Computed values

Calculations on the (001) face of La₂CuS₄ (space group No. 14) (terminated by S over Cu and, on the other side, terminated by S over S and La) with r2SCAN yield a γ_avg of 0.66 J/m^2 and a mean direction-averaged surface stress (tensile positive) of 0.5 N/m.
With r2SCAN, we obtain for the (100) surface of GdCoC (space group P42/mmc) (ending in Co2C over Gd2C and, on the other side, ending in Gd2C over Co2C) a γ_avg of 1.99 J/m^2 and a mean direction-averaged surface stress (tensile positive) of 1.2 N/m.
With r²SCAN+rVV10, we obtain for the (11-20) face of Tm₆FeSb₂ (space group No. 189) (terminated by 2 Tm over FeSb₂ and, on the other side, terminated by Tm over 2 Tm) a γ_avg of 1.19 J/m^2 and a mean direction-averaged surface stress (tensile positive) of 1.1 N/m.
Calculations on the (100) face of La₃Ni₄Al₂ (space group No. 12) (terminated by Ni over La and, on the other side, terminated by La over Ni) with r2SCAN yield a γ_avg of 1.08 J/m^2 and a mean direction-averaged surface stress (tensile positive) of 0.7 N/m.
With r2SCAN, we obtain for the (111) face of Hf₃GeO₈ (space group No. 215) (terminated by O over 3 O and, on the other side, terminated by 3 O over O) a γ_avg of 1.46 J/m^2, an occupied surface-state energy relative to the VBM of 0.86 eV, a lowest empty surface level below the bottom of the conduction band of 0.41 eV and a mean direction-averaged surface stress (tensile positive) of 3.3 N/m.
Calculations on the (001) face of Cu₂HgGeTe₃S (space group No. 8) (terminated by half a plane of Cu over 2 Te and, on the other side, terminated by half a plane of Cu over Te) with r²SCAN+rVV10 yield a γ_avg of 0.46 J/m^2 and a mean direction-averaged surface stress (tensile positive) of 0.1 N/m.
With r2SCAN, we obtain for the (201) face of Y₃ZrZn₄ (space group No. 123) (terminated by Zn over Y, Zn, Y, Zn and Zr and, on the other side, terminated by Y over Zn and Zr) a γ_avg of 1.49 J/m^2 and a mean direction-averaged surface stress (tensile positive) of 0.8 N/m.
With r2SCAN, we obtain for the (100) face of CuNiF₅ (space group No. 2) (terminated by F over F and F and, on the other side, terminated by F over F and CuNi) (remark: The work function lies outside the usual range, so it may be wrong) a γ_avg of 0.41 J/m^2 and a mean direction-averaged surface stress (tensile positive) of 0.3 N/m.
With r2SCAN, we obtain for the (10-11) surface of HfZrZn6 (space group P-6m2) (ending in ZrZn over HfZn and, on the other side, ending in 2 Zn over 2 Zn and HfZn) a γ_avg of 1.71 J/m^2 and a mean direction-averaged surface stress (tensile positive) of 1.9 N/m.
With r2SCAN, we obtain for the (010) face of Sr₄Ca₃Sn₃N₂ (space group No. 65) (terminated by N over SrCa and, on the other side, terminated by Sr over Sn) a γ_avg of 0.63 J/m^2 and a mean direction-averaged surface stress (tensile positive) of 1.0 N/m.
Calculations on the (100) face of ordered In₀.₅Al₀.₅N (space group No. 26) (terminated by AlN over InN and, on the other side, terminated by InN over AlN) with r2SCAN yield a γ_avg of 1.83 J/m^2, a lowest empty surface level below the bottom of the conduction band of 0.16 eV and a mean direction-averaged surface stress (tensile positive) of -0.5 N/m.
Calculations on the (010) face of CeNiAl₄ (space group No. 63) (terminated by 0.5 Al (out of 2 Al) over Al and, on the other side, terminated by 1.5 Al (out of 2 Al) over Al) with r2SCAN yield a γ_avg of 1.34 J/m^2 and a mean direction-averaged surface stress (tensile positive) of 0.4 N/m.
With r2SCAN, we obtain for the (100) surface of fluorite-type CoSi2 (space group Fm-3m) (ending in 2 Si over Co and, on the other side, ending in Co over 2 Si) a γ_avg of 2.46 J/m^2 and a mean direction-averaged surface stress (tensile positive) of 0.2 N/m.
With r2SCAN, we obtain for the (11-20) face of Pd₃Se₂ (space group No. 155) (terminated by 2 Se over 2 Pd and, on the other side, terminated by Pd over 2 Pd) a γ_avg of 0.77 J/m^2 and a mean direction-averaged surface stress (tensile positive) of 0.3 N/m.
With r²SCAN+rVV10, we obtain for the (0001) face of InSbS₂ (space group No. 166) (terminated by Sb over S and, on the other side, terminated by S over In) a γ_avg of 0.62 J/m^2 and a mean direction-averaged surface stress (tensile positive) of -0.2 N/m.
Calculations on the (10-11) surface of Ba4Al5 (space group P63/mmc) (ending in Ba over 3 Al and, on the other side, ending in Ba over Ba) with r2SCAN yield a γ_avg of 0.59 J/m^2 and a mean direction-averaged surface stress (tensile positive) of 0.8 N/m.
With r2SCAN, we obtain for the (20-1) face of Cu₂(PO₄)F (space group No. 15) (terminated by O over F) a γ_avg of 0.63 J/m^2, an occupied surface-state energy relative to the VBM of 0.26 eV, a lowest empty surface level below the bottom of the conduction band of 0.19 eV and a mean direction-averaged surface stress (tensile positive) of 1.2 N/m.
With r2SCAN, we obtain for the (110) face of L12 ZrPt₃ (terminated by ZrPt over 2 Pt and, on the other side, terminated by 2 Pt over ZrPt) a γ_avg of 2.37 J/m^2 and a mean direction-averaged surface stress (tensile positive) of 0.9 N/m.
With r2SCAN, we obtain for the (103) face of ordered Hf₀.₅Zr₀.₅O₂ (space group No. 109) (terminated by 2 O over HfZr (out of Hf₃Zr), 2 O, 2 O and 2 O and, on the other side, terminated by 2 O over 2 Hf (out of Hf₃Zr), 2 O, 2 O and 2 O) a γ_avg of 1.32 J/m^2, an occupied surface-state energy relative to the VBM of 1.11 eV and a mean direction-averaged surface stress (tensile positive) of 4.5 N/m.
Calculations on the (021) surface of Ti4GaC2 (space group Cmcm) (ending in Ga over Ti and, on the other side, ending in Ti over C) with r2SCAN yield a γ_avg of 2.62 J/m^2 and a mean direction-averaged surface stress (tensile positive) of 2.2 N/m.
With r2SCAN, we obtain for the (111) face of C15 ZrCo₂ (space group No. 227) (terminated by Zr over Co and, on the other side, terminated by 3 Co over Zr) a γ_avg of 2.50 J/m^2 and a mean direction-averaged surface stress (tensile positive) of 1.5 N/m.
With r2SCAN, we obtain for the (010) face of Co₇Al₁₂ (space group No. 2) (terminated by Al over Al and Co and, on the other side, terminated by Al over CoAl) a γ_avg of 2.01 J/m^2 and a mean direction-averaged surface stress (tensile positive) of 1.9 N/m.
Calculations on the (110) face of NdIrSi (space group No. 198) (terminated by 2 Nd over NdIrSi and, on the other side, terminated by NdIrSi over Ir) with r2SCAN yield a γ_avg of 1.59 J/m^2 and a mean direction-averaged surface stress (tensile positive) of 1.0 N/m.
Calculations on the (001) face of Cu₅Sn₂S₇ (space group No. 5) (terminated by half a plane of Cu over S) with r2SCAN yield a γ_avg of 0.52 J/m^2 and a mean direction-averaged surface stress (tensile positive) of -0.1 N/m.